DFT results

| Compound | Space group | Theory | Remark | Result | experimental value |
|---|---|---|---|---|---|
| Tl3Ce3HfS8 | R-3m | r2SCAN+rVV10 | - | energy above hull 46 meV/atom; cohesive energy 5.11 eV/atom; density 5.68 g/cm³; formation energy with spin-orbit coupling -1.646 eV/atom | - |
| Na2Mn2TiSe6 | C2/m | r2SCAN | - | energy above hull 4 meV/atom; cohesive energy 3.68 eV/atom; density 4.43 g/cm³ | - |
| Ba3LaPu2O9 | C2/m | r2SCAN | - | energy above hull 57 meV/atom; cohesive energy 6.06 eV/atom; density 7.51 g/cm³; formation energy with spin-orbit coupling -3.293 eV/atom | - |
| Hg2PaBr4 | C2/m | r2SCAN+rVV10 | - | energy above hull 135 meV/atom; cohesive energy 3.11 eV/atom; density 6.44 g/cm³; formation energy with spin-orbit coupling -1.043 eV/atom | - |
| Zr2TiS6 | C2/m | r2SCAN+rVV10 | - | energy above hull 19 meV/atom; cohesive energy 5.61 eV/atom; density 3.59 g/cm³ | - |
| Na2Ni(CO3)(SO4) | P2_1/m | r2SCAN+U | - | energy above hull 56 meV/atom; density 2.87 g/cm³ | - |
| V2OF5 | P1 | r2SCAN+U | - | energy above hull 2 meV/atom; density 3.53 g/cm³ | - |
| K2NaUBr6 | P2_1/c | r2SCAN+U | - | energy above hull 21 meV/atom; density 3.93 g/cm³ | - |
| Si2H6Se | P43212 | r2SCAN+rVV10 | - | energy above hull 0.0 meV/atom; cohesive energy 3.02 eV/atom; density 1.85 g/cm³ | - |
| Ba3SeO6 | R-3 | r2SCAN | - | energy above hull 2 meV/atom; cohesive energy 4.79 eV/atom; density 6.15 g/cm³ | - |
| SrMo2O5(SeO3)2 | P-1 | r2SCAN+rVV10 | - | energy above hull 0.0 meV/atom; cohesive energy 5.04 eV/atom; density 4.40 g/cm³ | - |
| Ag2MnTeO6 | R3 | r2SCAN+U | - | energy above hull 0.0 meV/atom; density 6.44 g/cm³; formation energy with spin-orbit coupling -1.111 eV/atom | - |
| ScP2O7 | P2_1 | r2SCAN | - | energy above hull 125 meV/atom; cohesive energy 5.64 eV/atom; density 2.44 g/cm³ | - |
| Rb4Pr3BiS8 | R-3m | r2SCAN+rVV10 | 4f levels left out | energy above hull 0.0 meV/atom; density 4.36 g/cm³; formation energy with spin-orbit coupling -1.801 eV/atom | - |
| Cs3HgBr5 | Pnma | r2SCAN+rVV10 | - | energy above hull 0.0 meV/atom; cohesive energy 2.74 eV/atom; density 4.65 g/cm³; formation energy with spin-orbit coupling -1.577 eV/atom | - |
| BaMgF4 | Cmcm | r2SCAN | - | energy above hull 12 meV/atom; cohesive energy 5.22 eV/atom; density 4.63 g/cm³ | BaMgF4 (orthorhombic, Cmc21): density 4.539 g/cm³ (293 K, X-ray density) |
| KSr3Br7 | Cmcm | r2SCAN+rVV10 | - | energy above hull 84 meV/atom; cohesive energy 3.83 eV/atom; density 3.60 g/cm³ | - |
| Sr2GaNbO6 | C2/m | r2SCAN | - | energy above hull 0.0 meV/atom; cohesive energy 5.97 eV/atom; density 5.87 g/cm³ | - |
| Rb3CuMn2Cl9 | C2/m | r2SCAN+U | - | energy above hull 6 meV/atom; density 3.31 g/cm³ | - |
| Cs2CuHgBr5 | Cmc2_1 | r2SCAN+rVV10 | - | energy above hull 41 meV/atom; cohesive energy 2.70 eV/atom; density 4.85 g/cm³; formation energy with spin-orbit coupling -1.156 eV/atom | - |
| Ni3PdO6 | R3 | r2SCAN+U | - | energy above hull 27 meV/atom; density 6.48 g/cm³ | - |
| Ba2Cu2FeF12 | P-1 | r2SCAN | - | energy above hull 0.0 meV/atom; cohesive energy 4.47 eV/atom; density 5.04 g/cm³ | - |
| CeAuIn | P-62m | r2SCAN | One compound that might be among its lowest competing phases, Ce2Au3In5 (space group Pnma, with 80 atoms in its primitive cell), went uncalculated, so the energy above the hull may be too low | energy above hull 0.0 meV/atom | - |
| CsNaTiSe3 | Cmcm | r2SCAN+rVV10 | - | energy above hull 11 meV/atom; cohesive energy 3.91 eV/atom; density 4.09 g/cm³ | - |
| TaCoGe | F-43m | r2SCAN | - | energy above hull 0.0 meV/atom; cohesive energy 5.99 eV/atom; density 11.43 g/cm³; formation energy with spin-orbit coupling -0.471 eV/atom | - |
| Cs3VO2(SO4)2 | P2/c | r2SCAN | - | energy above hull 6 meV/atom; cohesive energy 4.63 eV/atom; density 3.52 g/cm³ | - |
| Ba2Sn | Fm-3m | r2SCAN | - | energy above hull 44 meV/atom; cohesive energy 3.17 eV/atom; density 4.37 g/cm³; formation energy with spin-orbit coupling -0.727 eV/atom | - |
| MoO2Br2 | Cc | r2SCAN+rVV10 | - | energy above hull 0.0 meV/atom; cohesive energy 4.35 eV/atom; density 4.27 g/cm³ | - |
| LaMo2O6 | P2_1 | r2SCAN+U | - | energy above hull 71 meV/atom; density 5.64 g/cm³ | - |
| La2CoScO6 | Fm-3m | r2SCAN+U | - | energy above hull 44 meV/atom; density 6.68 g/cm³ | - |
| U3O7S | Pm | r2SCAN+U | - | energy above hull 155 meV/atom; density 7.95 g/cm³ | - |
| Sr2Pb2CuFeO6 | Pmc2_1 | r2SCAN+U | - | energy above hull 10 meV/atom; density 7.13 g/cm³; formation energy with spin-orbit coupling -1.897 eV/atom | - |